DFT results

Crystal & Method & Remark & Result \\
\hline
P-4m2 InGaP2(112) [zincblende (110)] on F-43m ScPtSb(110) & r2SCAN+rVV10 & - & work of separation 1.32 J/m²; shortest distance across 2.42 Å; interface dipole 0.39 eV \\
Pmn21 WTe2(001) on Im-3m W(110) & r2SCAN+rVV10 & - & work of separation 1.46 J/m²; shortest distance across 2.69 Å; contact potential -0.42 eV \\
P4/mbm Hf3Si2(110) on Pm-3m KZnF3(110) & r2SCAN+rVV10 & this method failed a lab check: work of separation & work of separation 2.32 J/m² \\
orthorhombic Al$_{4}$CO$_{4}$(010) with a L12 ScRh$_{3}$(111) overlayer & r2SCAN+rVV10 & this method failed a lab check: work of separation & work of separation 1.72 J/m² \\
TiO$_{2}$(100) [P4$_{2}$/mnm] with a TaN(10$\bar{1}$0) [P$\bar{6}$m2] overlayer & r2SCAN+rVV10 & this method failed a lab check: work of separation & work of separation 1.54 J/m² \\
Fm-3m Au(110) on I-42d MgSiAs2(101) & r2SCAN+rVV10 & this method failed a lab check: work of separation & work of separation 1.72 J/m² \\
eulytite-type Bi$_{4}$Ge$_{3}$O$_{12}$(100) with a body-centered tetragonal In(001) overlayer & r2SCAN+rVV10 & this method failed a lab check: work of separation & work of separation 1.02 J/m² \\
Pm-3m CsCl(110) on P3121 BaZnO2(01-12) & r2SCAN+rVV10 & - & work of separation 0.637 J/m²; shortest distance across 2.77 Å; interface dipole -0.661 eV \\
SrF2(111) (Fm-3m) deposited on K2PtCl6(111) (Fm-3m) & r2SCAN+rVV10 & - & work of separation 0.369 J/m²; shortest distance across 2.54 Å; interface dipole 0.187 eV \\
tetragonal SrO$_{2}$(001) with a cubic RbF(100) overlayer & r2SCAN+rVV10 & - & work of separation 0.326 J/m²; shortest distance across 2.47 Å; interface dipole -0.864 eV \\
R-3m Bi3Se4(0001) on R-3c Al2O3(0001) & r2SCAN+rVV10 & this method failed a lab check: work of separation & work of separation 0.481 J/m² \\
P6/mmm BaAg5(10-10) on R-3m CuAlO2(01-12) & r2SCAN+rVV10 & this method failed a lab check: work of separation & work of separation 1.07 J/m² \\
antifluorite Na$_{2}$O(111) with a cubic YPd$_{3}$(111) overlayer & r2SCAN+rVV10 & this method failed a lab check: work of separation & work of separation 0.97 J/m² \\
cubic ZnS(110) with a δ-ZnCl$_{2}$(010) overlayer & r2SCAN+rVV10 & - & work of separation 0.604 J/m²; shortest distance across 2.26 Å; interface dipole 0.472 eV \\
Fm-3m Rh2P(111) on Cmc21 Ag2GeS3(010) & r2SCAN+rVV10 & this method failed a lab check: work of separation & work of separation 1.45 J/m² \\
P43212 ZnP2(001) on F-43m ZnSe(100) & r2SCAN+rVV10 & - & work of separation 0.47 J/m²; shortest distance across 2.32 Å; interface dipole -0.33 eV \\
triclinic CaGe$_{2}$O$_{5}$(100) with a rhombohedral YOF(0001) overlayer & r2SCAN+rVV10 & - & work of separation 0.773 J/m²; shortest distance across 2.24 Å; interface dipole -0.360 eV \\
C2/m Ga2O3(100) on Fd-3m ZnFe2O4(100) & r2SCAN+rVV10 & - & work of separation 1.26 J/m²; shortest distance across 1.87 Å; interface dipole -0.20 eV \\
InSe(0001) [P$\bar{6}$m2] with a monoclinic AlNbO$_{4}$(001) overlayer & r2SCAN+rVV10 & - & work of separation 0.26 J/m²; shortest distance across 3.24 Å; interface dipole -0.09 eV \\
orthorhombic PtO$_{2}$(100) with a cubic PtP$_{2}$(110) overlayer & r2SCAN+rVV10 & - & work of separation 3.03 J/m²; shortest distance across 1.60 Å; interface dipole -2.20 eV \\
monoclinic Sc$_{2}$Si$_{2}$O$_{7}$(110) with a CsCl-type HoHg(110) overlayer, coincidence cell 2 & r2SCAN+rVV10 & this method failed a lab check: work of separation & work of separation 1.56 J/m² \\
hexagonal CdSe(0001)A with a hexagonal WSe$_{2}$(0001) overlayer & r2SCAN+rVV10 & - & work of separation 0.33 J/m²; shortest distance across 3.28 Å; interface dipole -0.32 eV \\
orthorhombic Ag$_{2}$GeS$_{3}$(100) with a trigonal MgCl$_{2}$(0001) overlayer & r2SCAN+rVV10 & - & work of separation 0.193 J/m²; shortest distance across 3.44 Å; interface dipole -0.114 eV \\
rhombohedral Sb$_{2}$Te$_{3}$(0001) with a fluorite CaF$_{2}$(111) overlayer & r2SCAN+rVV10 & - & work of separation 0.21 J/m²; shortest distance across 3.25 Å; interface dipole -0.16 eV \\
trigonal HfS$_{2}$(0001) with a rhombohedral AgInO$_{2}$(11$\bar{2}$0) overlayer & r2SCAN+rVV10 & - & work of separation 0.44 J/m²; shortest distance across 2.82 Å; interface dipole -0.19 eV \\
tetragonal BaMoO$_{4}$(001) with a tetragonal AlInP$_{2}$(100) [zincblende (110)] overlayer, coincidence cell 2 & r2SCAN+rVV10 & - & work of separation 0.873 J/m²; shortest distance across 1.84 Å; interface dipole 1.65 eV \\
Pm-3n Nb3Te(110) on P42/mnm RuO2(100) & r2SCAN+rVV10 & - & work of separation 6.56 J/m²; shortest distance across 1.95 Å; contact potential -2.24 eV \\
Cr(110)/W$_{2}$C(101) (ζ-Fe2N type) & r2SCAN+rVV10 & - & work of separation 4.30 J/m²; work of adhesion (at most twice the metal's surface energy) 4.30 J/m²; contact angle 68.1 degrees; spacing 1.38 Å \\
P4/ncc Sr3SiO5(101) on R-3m Bi2Se3(0001) & r2SCAN+rVV10 & - & work of separation 0.73 J/m²; shortest distance across 2.05 Å; interface dipole -1.33 eV \\
Ga(010) on NbN(001) (rock salt structure) & r2SCAN+rVV10 & - & work of separation 1.56 J/m²; work of adhesion (at most twice the metal's surface energy) 1.56 J/m²; contact angle 80 degrees; spacing 2.48 Å \\
orthorhombic SiSe$_{2}$(110) with a hexagonal K$_{3}$Bi(10$\bar{1}$0) overlayer & r2SCAN+rVV10 & - & work of separation 0.25 J/m²; shortest distance across 3.31 Å; interface dipole -1.56 eV \\
tetragonal SnO$_{2}$(110) with a monoclinic Ba$_{3}$P$_{14}$(010) overlayer & r2SCAN+rVV10 & - & work of separation 1.26 J/m²; shortest distance across 2.51 Å; interface dipole -1.13 eV \\